DFT results

AgCl$_2$Cu [P4/mmm] by AM05 => cell volume V 74.65 Å³, number of formula units Z 1
Sr2P [R-3m] by LDA => cell volume V (hexagonal axes, 9 atoms) 352.6 Å³
BiSiTe$_3$ [R-3] by PET-OMAD-S+D3(BJ) (machine-learned potential) => unit cell volume (hexagonal axes, 30 atoms) 885.7 Å³, volume per atom 29.52 Å³
Hf$_3$NV [C2/m] by PET-OMAD-S (machine-learned potential) => unit cell volume (20 atoms) 330.8 Å³, volume per atom 16.54 Å³
B$_2$Ba$_2$MgS$_6$ [R-3m] by r²SCAN => unit cell volume (hexagonal axes) 744.8 Å³, number of atoms in the cell 33
Cd$_2$Pb$_8$S$_5$SeTe$_4$ [Cm] by MACE-MPA-0 (machine-learned potential) => conventional cell volume (40 atoms) 1184 Å³
HfAu [P4/nmm] by r²SCAN => conventional cell volume 77.12 Å³, number of atoms in the cell 4
O$_6$TiWZn [Cm] by LDA => unit-cell volume 203.8 Å³, number of formula units Z 2
copper(II) fluoride (CuF$_2$) [Cmc2$_1$] by HSE06+D3 => unit-cell volume (Z = 8) 295.0 Å³, volume per atom 12.29 Å³
CoFe$_2$Pd [P4/mmm] by GGA-PBEsol => unit-cell volume 145.2 Å³, number of atoms in the cell 12, volume per atom 12.10 Å³
Ge2Mg2SeS2Te [Cm] by HSE => unit cell volume 350.2 Å³, number of formula units Z 2, volume per atom 21.89 Å³
Ir$_3$MgRu$_2$ [P4/mmm] by r²SCAN => volume of the unit cell (Z = 1) 85.92 Å³
Ge2Ga2Te5 [Cm] by PET-OMat-S (machine-learned potential) => unit cell volume 526.5 Å³, number of atoms in the cell 18
CdCsTe$_3$Tm [Cmcm] by r²SCAN => unit cell volume (24 atoms) 905.3 Å³
Na2LaBiS4 [P2/m] by HSE => unit cell volume 197.4 Å³, number of atoms in the cell 8
Sn$_3$Ti$_5$ [P6$_3$/mcm] by SevenNet-0 (machine-learned potential) => conventional cell volume (Z = 2) 307.9 Å³
Sr3Au4Si2 [C2/m] by r²SCAN => unit cell volume (Z = 2) 449.6 Å³, volume per atom 24.98 Å³
Ca$_8$O$_{24}$Re$_3$Ti$_5$ [P-1] by r²SCAN+U => volume of the conventional unit cell 456.0 Å³, number of atoms in the cell 40
Al$_2$GaP$_3$ [P3m1] by LDA => volume of the unit cell (Z = 2) 241.0 Å³
Al$_2$Ge$_4$Pd$_3$ [I4/mcm] by r²SCAN => cell volume 588.2 Å³, number of atoms in the cell 36
PdSi$_2$SrZn [I-4m2] by r²SCAN => unit-cell volume (Z = 2) 184.8 Å³, volume per atom 18.48 Å³
AsBiClCu [P3m1] by LDA => unit-cell volume (Z = 1) 103.6 Å³
Sn3PtTe8 [P-3m1] by SG4 => cell volume V (Z = 1) 336.0 Å³
Ti3P-type SiTa$_3$ by GGA-PBEsol => cell volume (32 atoms) 529.0 Å³, volume per atom 16.53 Å³